Computed values

[PBEsol] SrGa₃Ge (I4mm, tetragonal), wavelength: 800, thickness: 10: least plasma energy over polarisations = 2.66 eV, reflectance at 800 nm = 63 %, plasmonic quality −ε1/ε2 at 800 nm = 0.03, lightness L* = 83, redness a* = 0.00, yellowness b* = -3
[r2SCAN+rVV10] Sc(SO₄)Cl (P4/nmm, tetragonal): formation energy = -2.32 eV/atom
[MS2] BeTe (F-43m): hole mass (harmonic mean over directions) = 0.303 m_e
[EAM (force field)] CoNi4Cu5 (P-6m2), -1.5% biaxial strain in the (0001) plane: energy relative to the unstrained cell = 5.655 meV/atom, mean in-plane stress, positive in tension = -5.495 GPa
[PBEsol] TaNbN₂ (Imm2, orthorhombic), -1.5% biaxial strain parallel to (001): calculated smallest direct gap = 0.781 eV
[Boltzmann equation in r2SCAN+D4] LaGaGeI (R3̄m, rhombohedral), temperature: 300: mean lattice thermal conductivity at 300 K by the Boltzmann equation in r2SCAN = 4.39 W/(m K)
[PBEsol+DMFT at 600 K, paramagnetic] Cu2NiO4 (Imma), double counting: following, kelvin: 600: paramagnet's gap by DMFT = 0.0 eV, paramagnet's largest lasting local moment along one axis by DMFT = 0.8 μB, largest instantaneous local moment along one axis by DMFT = 1.22 μB
[PBEsol] cubic Laves phase LaAl2 (Fd-3m): volume = 21.8 Å³/atom